DFT results

amorphous Si–Sc–O–N (34.6 at.% Si, 3 at.% Sc, 39.9 at.% O and 22.5 at.% N) was studied in r2SCAN (remark: a learned potential made the glass), where its energy of formation per atom equals -2.184 eV atom⁻¹.